Calculations on KCuO2 in Cmcm with DD-r²SCANH with spin-orbit coupling yield a theoretical bandgap energy of 4.27 eV.
With PBEsol + spin-orbit coupling, we obtain for TiNiIr in P6_3/mmc an intraband plasma frequency Ω_p of 3.9 eV, a Fermi-surface rms of the electron group velocity of 0.35 ×10⁶ m/s, a total density of states at E_F (spin up + spin down) of 0.63 per eV per atom, a dimensionless electron–phonon coupling (EPC) strength λ of 0.33, a transport electron-phonon coupling constant of 0.34 and an energy below which phonons contribute 50% of the transport coupling constant λ_tr of 19 meV.
With r²SCAN + spin-orbit coupling, we obtain for free carriers (electrons) in YPS in Pnma (remark: The undoped crystal's own electrons and holes change the coefficient by 10 μV/K or more up to 10¹⁸ per cm³ at 600 K and up to 10¹⁹ at 900 K, and the second set's often at heavier doping and lower temperature too. Those values hang on the gap, and on giving electrons and holes the same relaxation time. r2SCAN usually makes a gap too narrow. HSE06 gives these bands a gap of 0.89 eV) a thermoelectric power at 900 K and a carrier density of 1e+18 cm⁻³ of -263 uV/K, a thermoelectric power at 900 K and a carrier density of 1e+19 cm⁻³ of -298 uV/K, a thermoelectric power at 900 K and a carrier density of 1e+20 cm⁻³ of -193 uV/K and a thermoelectric power at 900 K and a carrier density of 1e+21 cm⁻³ of -70 uV/K.
With r²SCAN+rVV10, we obtain for the NdMg2(111)/Be2C(111) interface a closest atomic contact across the interface of 2.41 angstrom and an interface dipole potential step ΔV of 1.03 eV.
Calculations on Ta2Co3Ni3 in Pmmm with r²SCAN yield a Drude plasma energy ħΩ_p of 2.90 eV, a √⟨v_F²⟩ of 2.64 ×10⁵ m/s, a ρ_0 × λ of 21.3 ×10⁻¹⁶ Ω m², a min. plasma freq. of 2.70 eV, a Drude plasma energy (maximum over directions) of 3.06 eV and a resistivity scaling figure of merit ρλ for the best axis of 17.3 ×10⁻¹⁶ Ω m².
Calculations on Ti2MoFe in P4/mmm with r²SCAN yield a real dielectric function ε_1(633 nm) of -1.4 and an imaginary relative permittivity (2nk) at 633 nm of 20.
With r²SCAN with HSE06 band edges, we obtain for the lanthanum self-interstitial in LaB3O6 in C2/c (at the chemical potential limit most favorable to the defect) an energy of defect formation with the Fermi level at the gap centre of 5.81 eV.
With r²SCAN, we obtain for YbFe6Ge6 in P6/mmm an average volume per atom of 14.2 Å³ per atom.
With SevenNet-l3i5+D3(BJ) (machine-learned potential), we obtain for SrNb2Se6 in P-31m (remark: without LO-TO splitting) a highest optical phonon frequency at Γ of 253 cm⁻¹.
Calculations on selenium in an interstitial position in alpha-Mg2C3 with r²SCAN, against HSE06's band edges yield an acceptor level position above E_v of 2.04 eV and a deepest defect level measured from the nearest band edge of 0.38 eV.
Calculations on orthorhombic LiO2 with HSE06, on the structure from r²SCAN yield an ion-clamped dielectric constant of 2.73.
With r²SCAN+rVV10, we obtain for Pd2ZrSe3 in P2_1/m a Drude plasma energy ħΩ_p of 2.58 eV, a √⟨v_F²⟩ of 2.97 ×10⁵ m/s, a ρ_0 × λ of 23.2 ×10⁻¹⁶ Ω m², a min. plasma freq. of 1.35 eV, a Drude plasma energy (maximum over directions) of 3.74 eV and a resistivity scaling figure of merit ρλ for the best axis of 11.9 ×10⁻¹⁶ Ω m².
Calculations on TaAlB4 in P6/mmm with r²SCAN+rVV10 yield a bulk modulus of 242 GPa.
With r²SCAN, we obtain for Cu2ZnSnSe4 in I-42m (at 300 K) a lattice thermal conductivity κ_L of 7.3 W m⁻¹ K⁻¹, an isotopically pure lattice thermal conductivity of 7.3 W m⁻¹ K⁻¹, a κ_lat (grain size 100 nm) of 3.1 W m⁻¹ K⁻¹, a thermal diffusivity due to phonons of 4.3 mm²/s, a C_V per unit volume of 1.71 MJ/(m³ K) and a heat-capacity-weighted anharmonic phonon linewidth as a percentage of frequency of 2.8. In the lab, Cu2ZnSnSe4 (I-42m) shows a thermal conductivity of 3.2 W/(m K) (stannite, 298 K).
With GGA-PBEsol, we obtain for Nb2CrRu in Fm-3m (remark: doubtful) an average band velocity magnitude at E_F of 3.481 10⁵ m/s.
Calculations on CaPdBi2 in P4/nmm with r²SCAN+rVV10 yield a formation energy from the elements of -0.61 eV atom⁻¹.